DFT results

Compound; Space group; Method; Result
Pt6Zn8Ga; R-3, no. 148; r2SCAN; "energy above hull 85 meV/atom; cohesive energy 3.74 eV/atom; states at Fermi level 0.36 per eV per atom; unenhanced Sommerfeld coefficient 12.8 mJ/(mol K²); density 12.14 g/cm³; formation energy with spin-orbit coupling -0.464 eV/atom"
Y2Ir3Si5; Ibam; r2SCAN; "energy above hull 0.0 meV/atom; cohesive energy 6.34 eV/atom; states at Fermi level 0.33 per eV per atom; unenhanced Sommerfeld coefficient 7.7 mJ/(mol K²); density 9.00 g/cm³; formation energy with spin-orbit coupling -1.039 eV/atom"
K4MnS4; P4_2/nmc, no. 137; r2SCAN+rVV10; "energy above hull 57 meV/atom; cohesive energy 3.35 eV/atom; states at Fermi level 0.19 per eV per atom; unenhanced Sommerfeld coefficient 4.05 mJ/(mol K²); density 2.23 g/cm³"
Sc3Rh4Bi; R-3m, no. 166; r2SCAN; "energy above hull 41 meV/atom; cohesive energy 5.36 eV/atom; states at Fermi level 0.45 per eV per atom; unenhanced Sommerfeld coefficient 8.48 mJ/(mol K²); density 9.17 g/cm³; formation energy with spin-orbit coupling -0.817 eV/atom"
ScZnGa; P6_3/mmc, no. 194; r2SCAN; "energy above hull 41 meV/atom; cohesive energy 3.36 eV/atom; states at Fermi level 0.61 per eV per atom; unenhanced Sommerfeld coefficient 4.29 mJ/(mol K²); density 5.76 g/cm³"
WNi4Ru; F-43m, no. 216; r2SCAN; "energy above hull 44 meV/atom; cohesive energy 5.49 eV/atom; states at Fermi level 0.46 per eV per atom; unenhanced Sommerfeld coefficient 6.60 mJ/(mol K²); density 12.37 g/cm³; formation energy with spin-orbit coupling -0.002 eV/atom"
Ca2Ag3Au; Cm, no. 8; r2SCAN; "energy above hull 21 meV/atom; cohesive energy 3.12 eV/atom; states at Fermi level 0.33 per eV per atom; unenhanced Sommerfeld coefficient 4.68 mJ/(mol K²); density 7.30 g/cm³; formation energy with spin-orbit coupling -0.420 eV/atom"
Sc6Cu5In; Cmmm; r2SCAN; "energy above hull 31 meV/atom; cohesive energy 4.13 eV/atom; states at Fermi level 0.60 per eV per atom; unenhanced Sommerfeld coefficient 17.0 mJ/(mol K²); density 5.42 g/cm³"
Y2Pd3GaSn4; P-4m2, no. 115; r2SCAN; "energy above hull 80 meV/atom; cohesive energy 4.29 eV/atom; states at Fermi level 0.23 per eV per atom; unenhanced Sommerfeld coefficient 5.5 mJ/(mol K²); density 8.01 g/cm³; formation energy with spin-orbit coupling -0.650 eV/atom"
Ba2Ir2Ge2B; C2/m, no. 12; r2SCAN; "energy above hull 0.0 meV/atom; cohesive energy 5.33 eV/atom; states at Fermi level 0.33 per eV per atom; unenhanced Sommerfeld coefficient 5.39 mJ/(mol K²); density 8.24 g/cm³; formation energy with spin-orbit coupling -0.709 eV/atom"
BaNi8As4; I4/m, no. 87; r2SCAN; "energy above hull 18 meV/atom; cohesive energy 4.36 eV/atom; states at Fermi level 0.63 per eV per atom; unenhanced Sommerfeld coefficient 19.4 mJ/(mol K²); density 7.83 g/cm³"
Sr4PdIn3; Pmm2, no. 25; r2SCAN; "energy above hull 35 meV/atom; cohesive energy 2.86 eV/atom; states at Fermi level 0.54 per eV per atom; unenhanced Sommerfeld coefficient 10.24 mJ/(mol K²); density 4.89 g/cm³"
CaLa2MgO; P4/mmm, no. 123; r2SCAN+rVV10; "energy above hull 82 meV/atom; cohesive energy 4.35 eV/atom; states at Fermi level 0.78 per eV per atom; unenhanced Sommerfeld coefficient 9.15 mJ/(mol K²); density 4.61 g/cm³"
YNb6Sn6; P6/mmm, no. 191; r2SCAN; "energy above hull 0.0 meV/atom; cohesive energy 5.15 eV/atom; states at Fermi level 0.17 per eV per atom; unenhanced Sommerfeld coefficient 5.2 mJ/(mol K²); density 8.11 g/cm³; formation energy with spin-orbit coupling -0.361 eV/atom"
Sc2FeC2; Pnma; r2SCAN; "energy above hull 70 meV/atom; cohesive energy 6.00 eV/atom; states at Fermi level 0.35 per eV per atom; unenhanced Sommerfeld coefficient 4.10 mJ/(mol K²); density 4.37 g/cm³"
LaNi2Ga; Pmma, no. 51; r2SCAN; "energy above hull 5 meV/atom; cohesive energy 4.53 eV/atom; states at Fermi level 0.50 per eV per atom; unenhanced Sommerfeld coefficient 4.72 mJ/(mol K²); density 7.65 g/cm³"
Ni5GaP2; Immm, no. 71; r2SCAN; "energy above hull 59 meV/atom; cohesive energy 4.55 eV/atom; states at Fermi level 0.55 per eV per atom; unenhanced Sommerfeld coefficient 10.48 mJ/(mol K²); density 7.49 g/cm³"
Er6MnBi2; P-62m, no. 189; r2SCAN+rVV10; "energy above hull 0.0 meV/atom; states at Fermi level 0.38 per eV per atom; unenhanced Sommerfeld coefficient 8.19 mJ/(mol K²); density 9.99 g/cm³; net moment without 4f moments 0.97 μB per formula unit; formation energy with spin-orbit coupling -0.545 eV/atom"
Ti3Co20B6; Fm-3m; r2SCAN; "energy above hull 77 meV/atom; cohesive energy 5.29 eV/atom; states at Fermi level 0.58 per eV per atom; unenhanced Sommerfeld coefficient 39.4 mJ/(mol K²); density 8.05 g/cm³"
HfRh6As4; P-6m2, no. 187; r2SCAN; "energy above hull 79 meV/atom; cohesive energy 5.19 eV/atom; states at Fermi level 0.49 per eV per atom; unenhanced Sommerfeld coefficient 12.5 mJ/(mol K²); density 10.83 g/cm³; formation energy with spin-orbit coupling -0.596 eV/atom"
α-ThSi2-type AmSi2; -; r2SCAN; "energy above hull 0.0 meV/atom; cohesive energy 4.44 eV/atom; states at Fermi level 0.27 per eV per atom; unenhanced Sommerfeld coefficient 1.95 mJ/(mol K²); density 8.52 g/cm³; formation energy with spin-orbit coupling -0.597 eV/atom"
Ag6SnF12; R-3, no. 148; r2SCAN; "energy above hull 5 meV/atom; cohesive energy 3.27 eV/atom; states at Fermi level 0.44 per eV per atom; unenhanced Sommerfeld coefficient 19.6 mJ/(mol K²); density 5.74 g/cm³; formation energy with spin-orbit coupling -1.640 eV/atom"
Na4AcO4; C2/m; r2SCAN; "energy above hull 94 meV/atom; cohesive energy 4.00 eV/atom; states at Fermi level 0.41 per eV per atom; unenhanced Sommerfeld coefficient 8.64 mJ/(mol K²); density 4.18 g/cm³; formation energy with spin-orbit coupling -1.882 eV/atom"
Fe2In2O7; Fd-3m, no. 227; r2SCAN+U; "energy above hull 113 meV/atom; states at Fermi level 0.15 per eV per atom; unenhanced Sommerfeld coefficient 4.0 mJ/(mol K²); density 6.33 g/cm³"
MgAg6Zn2; C2/c; r2SCAN; "energy above hull 37 meV/atom; cohesive energy 2.47 eV/atom; states at Fermi level 0.26 per eV per atom; unenhanced Sommerfeld coefficient 5.49 mJ/(mol K²); density 8.83 g/cm³"
HfTiInAl; P4mm, no. 99; r2SCAN; "energy above hull 38 meV/atom; cohesive energy 4.59 eV/atom; states at Fermi level 0.71 per eV per atom; unenhanced Sommerfeld coefficient 6.64 mJ/(mol K²); density 8.15 g/cm³; formation energy with spin-orbit coupling -0.337 eV/atom"
Ti3Ni12Si; P4/mmm, no. 123; r2SCAN; "energy above hull 6 meV/atom; cohesive energy 5.11 eV/atom; states at Fermi level 0.11 per eV per atom; unenhanced Sommerfeld coefficient 4.2 mJ/(mol K²); density 8.17 g/cm³"
Pd9Cu2Bi; P4/mmm, no. 123; r2SCAN; "energy above hull 33 meV/atom; cohesive energy 4.02 eV/atom; states at Fermi level 0.85 per eV per atom; unenhanced Sommerfeld coefficient 24.0 mJ/(mol K²); density 11.8 g/cm³; formation energy with spin-orbit coupling -0.089 eV/atom"
La8RhPt2; C2/m; r2SCAN; "energy above hull 42 meV/atom; cohesive energy 5.03 eV/atom; states at Fermi level 0.92 per eV per atom; unenhanced Sommerfeld coefficient 23.9 mJ/(mol K²); density 7.41 g/cm³; formation energy with spin-orbit coupling -0.633 eV/atom"
SrNi3Ge2; C2/m, no. 12; r2SCAN; "energy above hull 52 meV/atom; cohesive energy 4.33 eV/atom; states at Fermi level 0.68 per eV per atom; unenhanced Sommerfeld coefficient 9.54 mJ/(mol K²); density 6.86 g/cm³"
AgCu5S4; Pmmn; r2SCAN; "energy above hull 61 meV/atom; cohesive energy 3.61 eV/atom; states at Fermi level 0.43 per eV per atom; unenhanced Sommerfeld coefficient 10.1 mJ/(mol K²); density 5.24 g/cm³"
MgIrPdZn; Pmmm; r2SCAN; "energy above hull 11 meV/atom; cohesive energy 4.10 eV/atom; states at Fermi level 0.25 per eV per atom; unenhanced Sommerfeld coefficient 2.40 mJ/(mol K²); density 11.32 g/cm³; formation energy with spin-orbit coupling -0.485 eV/atom"